First-principles data

## La4Pd3Rh in P-1
r2SCAN meta-GGA results
longest distance from La to its first shell of neighbours: 3.308 Å

## C9H7NaO7 in No. 2
r2SCAN+rVV10 results
elastic constant (C11): 31.6 GPa
elastic constant (C12): 14.8 GPa
elastic constant (C13): 27.1 GPa
elastic constant (C22): 41.7 GPa
elastic constant (C23): 16.0 GPa
elastic constant (C33): 87.1 GPa

## TiMoSe4 in Cm
DFT (PBEsol) results
density of states within about 0.2 eV of the Fermi level: 0.610 states/eV per atom

## Ba2In3Ge in No. 25
r2SCAN meta-GGA results
interband ε2 (3 eV): 12
interband ε2 (5 eV): 6.4

## Fm-3m Pt(111) on Pnma PdGe(011)
r2SCAN+rVV10 results
work of separation: 3.14 J/m²
shortest distance across: 2.33 Å
contact potential: 1.09 eV

## Zn2HfGeO6 in R3
DFT (PBEsol) results
density: 7.457 g/cm³
mean distance to the nearest neighbour: 1.951 Å
lattice constant a: 5.169 Å
lattice constant c: 13.80 Å
mean distance from Ge to its 6 nearest neighbours: 1.927 Å
mean distance from Hf to its 6 nearest neighbours: 2.079 Å

## amorphous Si42Mg32Ta26 oxide
r2SCAN meta-GGA results
remark: a learned potential made the glass
formation energy: -2.928 eV/atom

## Mg2ZnIn in P4/mmm
r2SCAN meta-GGA results
unscreened plasma energy of free electrons: 9.09 eV
lowest plasmon: 11.61 eV
plasmonic quality −ε1/ε2 at 633 nm: 0.65
sunlight absorbed by an opaque piece: 16 %
daylight through a 10 nm film: 12 %
width of hyperbolic range: 0.00 eV

## Sr2Co(BO3)2 in No. 12
HSE06 hybrid DFT results
sizes of the largest moments within atomic spheres (Co): 2.65 μB

## CsSrNp2O7 in No. 12
r2SCAN+U results
electrons per atom (filled shells, O 2p): 4.6
band centre from the valence band top (filled shells, O 2p): -3.03 eV

## c-Zr3N4 in No. 220
r2SCAN+SOC results
remark: The undoped crystal's own electrons and holes change the coefficient by 10 μV/K or more up to 10¹⁸ per cm³ at 900 K, and the second set's often at heavier doping and lower temperature too. Those values hang on the gap, and on giving electrons and holes the same relaxation time. r2SCAN usually makes a gap too narrow. HSE06 gives these bands a gap of 1.53 eV
undoped Seebeck coefficient (600 K): -284 μV/K
undoped Seebeck coefficient (900 K): -183 μV/K

## RuIn4 in No. 229
r2SCAN meta-GGA results
energy of formation: -0.12 eV/atom